MnCrO3(OH) [Pm] by DFT-r2SCAN => net magnetic moment μ 0.00 μB per atom
hexagonal perovskite Ta₄Ba₅O₁₅ by r2SCANh => net magnetic moment μ 0.00 μB per atom
monoclinic Te₆BrCl₂ [C2/m, No. 12] by r2SCAN+rVV10 => net magnetic moment μ 0.00 μB per atom
rhombohedral TiFeCsO₄ [R32, No. 155] by r2SCAN+U => net magnetic moment μ 0.00 μB per atom